When C2H6KN4O4P [Fdd2] is calculated with r2SCAN+rVV10 shifted to the HSE06 gap, the onset of direct absorption at 1 per μm is 7.01 eV, the calculated onset above band gap is 0.04 eV, the onset of direct absorption at 10 per μm is 7.01 eV, the direct absorption at 589 nm is 0.00 per μm and the efficiency of an ideal solar cell 0.5 μm thick by direct absorption is 0.0 %.

When C10H7Br5O2 [Cc] is calculated with r2SCAN+rVV10 shifted to the HSE06 gap, the onset of direct absorption at 1 per μm is 4.40 eV, the calculated onset above band gap is 0.22 eV, the onset of direct absorption at 10 per μm is 4.73 eV, the direct absorption at 589 nm is 0.00 per μm and the efficiency of an ideal solar cell 0.5 μm thick by direct absorption is 0.0 %.

When C6H4AgN5 [P-1] is calculated with r2SCAN+rVV10 shifted to the HSE06 gap, the onset of direct absorption at 1 per μm is 4.07 eV, the calculated onset above band gap is 0.07 eV, the onset of direct absorption at 10 per μm is 4.34 eV, the direct absorption at 589 nm is 0.00 per μm and the efficiency of an ideal solar cell 0.5 μm thick by direct absorption is 0.0 %.

We ran r2SCAN+rVV10 shifted to the HSE06 gap on C7H7N5O2S [P-1] and found that its onset of direct absorption at 1 per μm is 4.85 eV, its calculated onset above band gap is 0.07 eV, its onset of direct absorption at 10 per μm is 4.97 eV, its direct absorption at 589 nm is 0.00 per μm and its efficiency of an ideal solar cell 0.5 μm thick by direct absorption is 0.0 %.

When bismuth niobate [Cmc21] is calculated with r2SCAN shifted to the HSE06 gap, the onset of direct absorption at 1 per μm is 3.99 eV, the calculated onset above band gap is 0.36 eV, the onset of direct absorption at 10 per μm is 4.38 eV, the direct absorption at 589 nm is 0.00 per μm and the efficiency of an ideal solar cell 0.5 μm thick by direct absorption is 0.0 %.

We ran r2SCAN shifted to the HSE06 gap on barium diuranate [I41/amd] and found that its onset of direct absorption at 1 per μm is 4.27 eV, its calculated onset above band gap is 0.25 eV, its onset of direct absorption at 10 per μm is 4.46 eV, its direct absorption at 589 nm is 0.00 per μm and its efficiency of an ideal solar cell 0.5 μm thick by direct absorption is 0.0 %.

We ran r2SCAN+rVV10 shifted to the HSE06 gap on C13H18N2OS [Cc] and found that its onset of direct absorption at 1 per μm is 4.22 eV, its calculated onset above band gap is 0.05 eV, its onset of direct absorption at 10 per μm is 4.30 eV, its direct absorption at 589 nm is 0.00 per μm and its efficiency of an ideal solar cell 0.5 μm thick by direct absorption is 0.0 %.

We ran r2SCAN+rVV10 shifted to the HSE06 gap on C6H12ClNO3 [P21] and found that its onset of direct absorption at 1 per μm is 6.34 eV, its calculated onset above band gap is 0.14 eV, its onset of direct absorption at 10 per μm is 6.75 eV, its direct absorption at 589 nm is 0.00 per μm and its efficiency of an ideal solar cell 0.5 μm thick by direct absorption is 0.0 %.